r2SCAN+rVV10 gives monoclinic K1 Se3 (C2, monoclinic) a bandgap pressure coefficient αP of -300 meV/GPa, a theoretical ∂Eg/∂(ln V) of 3.67 eV, a theoretical direct band gap deformation potential ∂Eg,dir/∂ln V of 4.01 eV and a bulk modulus (K) of 12.3 GPa.
DFT-r2SCAN predicts that FeIr3Ga2 (P4/mmm) has a shear modulus of elasticity of 91.6 GPa, a Young modulus of 245 GPa, a Poisson's ratio of 0.34, a theoretical density of 15.6 g/cm³, a bulk modulus (K) of 252 GPa and a universal anisotropy factor AU of 0.31.
r2SCAN+U predicts that monoclinic Br6 Li2 U1 (C2/m, monoclinic) has an RMS atomic displacement (Li, a axis, 298 K) of 0.243 Å, an rms displacement of Li along the b axis at 298 K of 0.232 Å, a square root of the c-axis mean-square displacement (MSD) of Li at 298 K of 0.194 Å, an RMS atomic displacement (U, a axis, 298 K) of 0.158 Å, an rms displacement of U along the b axis at 298 K of 0.127 Å and a square root of the c-axis mean-square displacement (MSD) of U at 298 K of 0.118 Å.
r2SCAN with HSE06 band edges predicts that TaSi2 on Si(110), with segregated Ba (remark: this method failed its lab check) has a Schottky barrier Φn of 0.46 eV and a Schottky barrier Φp of 0.66 eV.
DFT-r2SCAN gives Al6(BO3)5F3 (P63/m) (at 600 K) a median group velocity of heat-carrying phonons along the direction of lowest thermal conductivity of 3.2 km s⁻¹ and a median phonon lifetime (heat-carrying modes, minimum-κ direction) of 4.8 ps.
DFT-r2SCAN gives rhombohedral Ac3 O8 Pm1 Rb4 (R-3m, rhombohedral) (remark: 4f levels left out) a theoretical band-gap energy of 3.46 eV.
r2SCAN+rVV10 predicts that cubic FeS2(100)/tetragonal AlInP2(001) [zincblende (100)] has a closest atomic contact across the interface of 2.49 Å.
DFT-r2SCAN predicts that a (11-1)-oriented surface of monoclinic F1 Ga1 O4 S1 (C2/c, monoclinic) (top layer O, then S, O and 2 O, from the bulk band edges) has a surface ionisation energy of 10.56 eV.
r2SCAN+D3(BJ) gives triclinic C18H12P4 (P-1, triclinic) (2 GPa) a theoretical band-gap energy of 0.39 eV.
DFT-PBEsol gives monoclinic Ag1 C1 N1 S1 (C2/c, monoclinic) (+4.5% shear deformation between [100] and [010]) (remark: doubtful: it relaxed to a cell whose proportions differ from the given one's by over 8%) a theoretical direct gap Eg,dir of 2.505 eV.
DFT-HSE06 predicts that monoclinic Ba1 In1 Sb1 (Cm, monoclinic) has a theoretical Eg^dir of 0.92 eV, a theoretical fundamental gap including spin–orbit effects of 0.46 eV and a theoretical smallest direct gap including spin–orbit coupling (SOC) of 0.83 eV.
DFT-r2SCAN gives monoclinic Cu9 Ni3 Sr1 (C2/m, monoclinic) an optical reflectivity R at 450 nm of 56 %, an optical reflectivity R at 550 nm of 58 %, an optical reflectivity R at 633 nm of 61 % and an optical reflectivity R at 650 nm of 61 %.
DFT-r2SCAN gives hexagonal Ba1 C6 (P63/mmc, hexagonal) a net spin moment of 0.00 μ_B/atom.
r2SCAN+rVV10 gives P6/mmm ZrB2(10-11) on P42/mnm MgF2(110) a closest atomic contact across the interface of 2.27 Å and a dipole potential step across the interface of -0.10 eV.
r2SCAN+rVV10 gives orthorhombic Ba1 Cu1 La1 Se2 Te1 (Cmcm, orthorhombic) a theoretical band-gap energy of 1.24 eV.
DFT-r2SCAN predicts that a dilute Ge impurity in D03 FeCo3 (remark: it replaces Co; with a chemical potential of 0.0 eV for the replaced atom) has a solution energy relative to the elemental solute of -0.35 eV.
DFT-r2SCAN predicts that Y5Cu2Al (I4/mcm) has an Al NQCC (absolute value) of 2.37 MHz and a highest ν_NQR(Al) of 0.711 MHz.
DFT-r2SCAN gives the (11-20) surface of RbGeVCl6 (P312) (6.5 Å film) a highest spin moment of any atom of 1.761 Bohr magnetons.
r2SCAN+rVV10 with HSE06 band edges gives I41/amd Sn(101) on P63/mmc ScAl3C3(0001) (remark: this method failed a lab check: a barrier's change between two metals on one substrate) a Schottky barrier Φn of 0.33 eV and a Schottky barrier Φp of 0.40 eV.
DFT-PBEsol gives ZrCoNiZn (F-43m) a minimum optical phonon frequency ω_min at the Γ point (imaginary modes negative) of 160.1 1/cm.
r2SCAN+rVV10 predicts that tetragonal Cl5 Fr2 S1 Ta1 (I4mm, tetragonal) has an E_above_hull of 0.0 meV per atom, a theoretical density of 4.96 g/cm³ and a ΔHf (incl. SOC) of -1.940 eV per atom.
DFT-HSE06 predicts that tetragonal Ga2 S4 Sb1 (I4/m, tetragonal) ((001) biaxial strain, ε = +1.6%) (remark: doubtful: a missing or small moment may come from starting with too little spin, or none) has a theoretical band-gap energy of 0.00 eV.
DFT-r2SCAN predicts that tetragonal La2 O5 S2 Zr2 (I4/mmm, tetragonal) (temp. 600 K) has an intragranular κ_lat along the a axis (grain size 100 nm) of 3.5 W m-1 K-1, an intragrain lattice thermal conductivity along b for a grain size of 100 nm of 3.5 W m-1 K-1 and a lattice contribution to the thermal conductivity along c within one grain of size 100 nm of 1.4 W m-1 K-1.
DFT-r2SCAN predicts that a chemically disordered alloy of Ti3Si0.714Ge0.286C2 (P63/mmc, hexagonal) has a heat of formation of -0.93 eV per atom.